{"formula": "CsSrH2F", "sg": "P4/mmm", "case": "P = 1.5 GPa", "xc": "DFT-LDA", "lowest optical phonon at the zone centre (negative if imaginary) [cm⁻¹]": 26.32, "mean electronic relative permittivity": 3.272, "long-wavelength refractive index (mean over directions)": 1.809, "birefringence (extraordinary less ordinary index)": -0.004}
{"formula": "Cs3Au3P2", "sg": "R-3m", "case": "+2.25% uniaxial deformation along [11-20], cell otherwise fixed", "xc": "HSE", "lowest optical phonon at the zone centre (negative if imaginary) [cm⁻¹]": 24.50}
{"formula": "MgCdZn2Te4", "sg": "P-42m", "xc": "GGA-PBEsol", "lowest optical phonon at the zone centre (negative if imaginary) [cm⁻¹]": 41.73}
{"formula": "scandium dioxide", "sg": "P-1", "case": "+3% uniaxial deformation along [001], cell otherwise fixed", "xc": "r²SCAN", "lowest optical phonon at the zone centre (negative if imaginary) [cm⁻¹]": 69.26}
{"formula": "PdAuIn2", "sg": "P-3m1", "case": "-3% (0001) biaxial strain", "xc": "r²SCAN", "lowest optical phonon at the zone centre (negative if imaginary) [cm⁻¹]": 93.25}
{"formula": "KNa2ZnH5", "sg": "Immm", "case": "-0.5% (001) biaxial strain", "xc": "r²SCAN", "lowest optical phonon at the zone centre (negative if imaginary) [cm⁻¹]": 83.64, "mean electronic relative permittivity": 3.820, "long-wavelength refractive index (mean over directions)": 1.954}
{"formula": "Ag3Y6Al2In", "sg": "Immm", "case": "cell parameters taken from Mg3Y6Al2In", "xc": "GGA-PBEsol", "lowest optical phonon at the zone centre (negative if imaginary) [cm⁻¹]": 25.59}
{"formula": "In4GaAsSb4", "sg": "Imm2", "case": "P = 3 GPa", "xc": "PET-OMat-S (machine-learned potential)", "lowest optical phonon at the zone centre (negative if imaginary) [cm⁻¹]": 24.05}
{"formula": "TiCo3B", "sg": "Pm-3m", "case": "cell parameters taken from ZrCo3B", "xc": "MACE-MPA-0 (machine-learned potential)", "lowest optical phonon at the zone centre (negative if imaginary) [cm⁻¹]": 124.7}
{"formula": "Cu2InAlO4", "sg": "P2/m", "xc": "SevenNet-l3i5 (machine-learned potential)", "lowest optical phonon at the zone centre (negative if imaginary) [cm⁻¹]": 31.05}
{"formula": "CuSiP2", "sg": "P-4m2", "xc": "PET-OMat-S (machine-learned potential)", "lowest optical phonon at the zone centre (negative if imaginary) [cm⁻¹]": 120.0}
{"formula": "CoGe", "sg": "Pnma", "case": "-2% biaxial strain in the (010) plane", "xc": "GGA-PBEsol", "lowest optical phonon at the zone centre (negative if imaginary) [cm⁻¹]": 107.7}
{"formula": "SrCuP", "sg": "P63/mmc", "xc": "r²SCAN", "lowest optical phonon at the zone centre (negative if imaginary) [cm⁻¹]": 97.39}
{"formula": "CoPt4", "sg": "I4/m", "xc": "r²SCAN", "lowest optical phonon at the zone centre (negative if imaginary) [cm⁻¹]": 103.2}
{"formula": "La2Co4ZnGe3", "sg": "P-4m2", "xc": "r²SCAN", "lowest optical phonon at the zone centre (negative if imaginary) [cm⁻¹]": 81.19}
{"formula": "Y3TiN4", "sg": "Cmmm", "xc": "GGA-PBEsol", "lowest optical phonon at the zone centre (negative if imaginary) [cm⁻¹]": 82.91}
{"formula": "Ag5In", "sg": "P-6m2", "xc": "GGA-PBEsol", "lowest optical phonon at the zone centre (negative if imaginary) [cm⁻¹]": 37.71, "resistivity from phonons at 300 K (in the basal plane) [μΩ cm]": 4.359, "resistivity from phonons at 300 K (along c) [μΩ cm]": 4.575, "electron-phonon coupling constant λ": 0.221, "electrons' mean free path at 300 K [nm]": 25.53}
{"formula": "Ba2Rh", "sg": "Fm-3m", "xc": "r²SCAN", "lowest optical phonon at the zone centre (negative if imaginary) [cm⁻¹]": 74.33}
{"formula": "InGa3P3Sb", "sg": "Pm", "case": "+4.5% shear, axes [010] and [100]", "xc": "HSE", "lowest optical phonon at the zone centre (negative if imaginary) [cm⁻¹]": 51.04}
{"formula": "Sc4PAsBi2", "sg": "P2/m", "xc": "MACE-MPA-0 (machine-learned potential)", "lowest optical phonon at the zone centre (negative if imaginary) [cm⁻¹]": 57.03}
{"formula": "SiC2N4", "sg": "Pn-3m", "case": "at 3 GPa", "xc": "GGA-PBEsol", "lowest optical phonon at the zone centre (negative if imaginary) [cm⁻¹]": -131.4, "mean electronic relative permittivity": 2.621, "long-wavelength refractive index (mean over directions)": 1.619, "birefringence (extraordinary less ordinary index)": 0.000}
{"formula": "VNIBr3", "sg": "P-1", "xc": "rVV10", "lowest optical phonon at the zone centre (negative if imaginary) [cm⁻¹]": 35.40}
{"formula": "AgCuAl2", "sg": "P63mc", "xc": "GGA-PBEsol", "lowest optical phonon at the zone centre (negative if imaginary) [cm⁻¹]": 24.60}
{"formula": "Sr2Ca4TeSe5", "sg": "C2", "xc": "r²SCAN", "lowest optical phonon at the zone centre (negative if imaginary) [cm⁻¹]": 83.75}
{"formula": "2H-tungsten ditelluride", "sg": "P63/mmc", "case": "uniaxially strained by -1% along [0001]", "xc": "r²SCAN+rVV10", "lowest optical phonon at the zone centre (negative if imaginary) [cm⁻¹]": 22.91, "mean lattice thermal conductivity at 300 K [W/(m K)]": 17.59, "lattice thermal conductivity across the c axis at 300 K [W/(m K)]": 25.06, "lattice thermal conductivity along the c axis at 300 K [W/(m K)]": 2.662, "mean lattice thermal conductivity at 300 K with a single isotope of each element [W/(m K)]": 18.15}
{"formula": "antimony tribromide", "sg": "P-1", "case": "P = 4 GPa", "xc": "rVV10", "lowest optical phonon at the zone centre (negative if imaginary) [cm⁻¹]": 35.27}
{"formula": "L12 TaIr3", "sg": "Pm-3m", "case": "at 6 GPa", "xc": "HSE", "lowest optical phonon at the zone centre (negative if imaginary) [cm⁻¹]": 135.0}
{"formula": "YCo2B2", "sg": "Fddd", "xc": "SevenNet-l3i5 (machine-learned potential)", "lowest optical phonon at the zone centre (negative if imaginary) [cm⁻¹]": 113.2}
{"formula": "Ir2CuZn", "sg": "P4mm", "case": "uniaxially strained by -0.75% along [100]", "xc": "MACE-MPA-0 (machine-learned potential)", "lowest optical phonon at the zone centre (negative if imaginary) [cm⁻¹]": 105.2}
{"formula": "Hf2Au3Rh", "sg": "P4mm", "xc": "GGA-PBEsol", "lowest optical phonon at the zone centre (negative if imaginary) [cm⁻¹]": 71.01}
{"formula": "Sr3Mg2Ag2As4", "sg": "P-3m1", "xc": "PET-OMat-S+D3(BJ) (machine-learned potential)", "lowest optical phonon at the zone centre (negative if imaginary) [cm⁻¹]": 49.92}
{"formula": "WPtCd", "sg": "P4/nmm", "xc": "HISS", "lowest optical phonon at the zone centre (negative if imaginary) [cm⁻¹]": 23.96}